According to DFT-r2SCAN, rhombohedral Ti<sub>8</sub>O<sub>13</sub> (R-3) has a unit cell volume (hexagonal axes, 63 atoms) of 721.3 Å³. At the DFT-r2SCAN level, KRbCl4F2 (P4/mmm) shows a cell volume of 205.4 Å³ and a number of atoms in the cell of 8. According to DFT-r2SCAN, tetragonal NbCoRuSi<sub>2</sub> (I-4m2) has a cell volume V of 137.8 Å³ and a number of formula units Z of 2. According to MS-B86bl, tetragonal CoRhSi<sub>4</sub> (P4/mmm) has a cell volume (Z = 1) of 82.25 Å³ and a volume per atom of 13.71 Å³. According to rev-vdW-DF2, trigonal Mg<sub>2</sub>In<sub>2</sub>Se<sub>5</sub> (P-3m1) has a volume of the unit cell (9 atoms) of 234.0 Å³. At the DFT-r2SCAN level, monoclinic CrCu<sub>4</sub> (C2/m) shows a unit cell volume of 114.5 Å³, a number of atoms in the cell of 10 and a volume per atom of 11.45 Å³. According to SevenNet-0 (machine-learned potential), rhombohedral Cu<sub>2</sub>ClBr (R-3m) has a volume of the unit cell (hexagonal axes) of 217.5 Å³ and a number of formula units Z of 3. According to SevenNet-l3i5 (machine-learned potential), monoclinic Na<sub>2</sub>MoO<sub>2</sub>S<sub>2</sub> (C2/c) has a unit cell volume of 633.1 Å³, a number of atoms in the cell of 28 and a volume per atom of 22.61 Å³. At the DFT-r2SCAN level, tetragonal Ti<sub>7</sub>TaAu<sub>8</sub> (P4mm) shows a cell volume of 270.2 Å³ and a number of formula units Z of 1. At the DFT (LDA) level, orthorhombic BaSrAgCuO<sub>4</sub> (Pmmm) shows a volume of the unit cell of 113.3 Å³, a number of atoms in the cell of 8 and a volume per atom of 14.16 Å³. According to Stillinger-Weber (force field), tetragonal ordered CdS<sub>0.5</sub>Se<sub>0.5</sub> (P-4m2) has a unit-cell volume (8 atoms) of 209.9 Å³. At the DFT-r2SCAN level, rhombohedral Tb<sub>2</sub>MgNi<sub>9</sub>Ga<sub>3</sub>B<sub>3</sub> (R-3m) shows a unit cell volume (hexagonal axes) of 1358 Å³ and a number of atoms in the cell of 108. According to DFT-r2SCAN, BeZnSn2As4 (I-42m) has a volume of the conventional unit cell (Z = 2) of 380.0 Å³ and a volume per atom of 23.75 Å³. At the PET-OMAD-S (machine-learned potential) level, SnWO5 (Pmn21) shows a cell volume (Z = 2) of 196.7 Å³. According to DFT-PBEsol, cubic Ag<sub>3</sub>Sb (Pm-3m) has a unit cell volume (4 atoms) of 74.14 Å³. At the DFT-PBEsol level, monoclinic Ag<sub>2</sub>CdPbO<sub>4</sub> (P2/m) (remark: doubtful: it relaxed to a cell whose proportions differ from the given one's by over 8%) shows a volume of the conventional unit cell of 111.1 Å³ and a number of atoms in the cell of 8. At the DFT (LDA) level, alpha-cristobalite-like carbon dioxide shows a conventional cell volume (Z = 4) of 87.02 Å³ and a volume per atom of 7.252 Å³. At the r2SCANh level, tetragonal Ba<sub>8</sub>CrZn<sub>7</sub>As<sub>8</sub>F<sub>8</sub> (I-4m2) shows a unit cell volume (Z = 2) of 1375 Å³ and a volume per atom of 21.48 Å³. At the SevenNet-0 (machine-learned potential) level, Ba2AuO2Cl (R-3m) shows a cell volume V (hexagonal axes, Z = 3) of 484.1 Å³ and a volume per atom of 26.90 Å³. According to DFT (LDA), NaAuTe (P4/nmm) has a unit cell volume (Z = 2) of 140.2 Å³. At the DFT-PBEsol level, cubic Sr<sub>2</sub>CrPbO<sub>6</sub> (Fm-3m) shows a unit cell volume (40 atoms) of 516.3 Å³. At the HISS level, Ni2Te (P63/mmc) shows a unit cell volume of 90.88 Å³ and a number of formula units Z of 2. At the DFT-r2SCAN level, monoclinic Ta<sub>2</sub>Mo<sub>4</sub>C<sub>3</sub>N<sub>3</sub> (Cm) shows a cell volume V of 246.7 Å³ and a number of atoms in the cell of 24. At the DFT (LDA) level, orthorhombic strontium peroxide (Cmcm) shows a volume of the unit cell of 195.8 Å³, a number of atoms in the cell of 12 and a volume per atom of 16.32 Å³. According to revPBE+D3, Ni4B3 (Pnma) has a unit cell volume of 226.2 Å³ and a number of formula units Z of 4. At the PET-MAD-S 1.6 (machine-learned potential) level, trigonal Sc<sub>2</sub>O (P-3m1) shows a unit cell volume (Z = 1) of 46.04 Å³. According to r2SCAN+rVV10, tetragonal Ba<sub>2</sub>CoAuN (P4/mmm) has a unit-cell volume (5 atoms) of 114.8 Å³ and a volume per atom of 22.96 Å³. According to DFT-PBEsol, rhombohedral Cu<sub>3</sub>SbTe<sub>3</sub>S (R3m) has a conventional cell volume (hexagonal axes) of 599.6 Å³ and a number of atoms in the cell of 24. According to DFT-PBEsol, trigonal Sn<sub>5</sub>Si<sub>2</sub>C (P3m1) has a conventional cell volume (Z = 1) of 207.7 Å³. According to DFT-r2SCAN, Li3As (P63/mmc) has a cell volume V of 127.6 Å³, a number of formula units Z of 2 and a volume per atom of 15.95 Å³. At the MS-B86bl level, rhombohedral Ga<sub>2</sub>Al<sub>2</sub>N<sub>3</sub>Sb (R3m) shows a unit cell volume (hexagonal axes) of 343.7 Å³ and a number of atoms in the cell of 24. According to DFT-PBE, cubic ScB<sub>3</sub>N<sub>4</sub> (P-43m) has a unit-cell volume (Z = 1) of 63.00 Å³.